compound; space group; method; net moment per formula unit [μB]
Zr5Mo; C2/m; r²SCAN; 0.00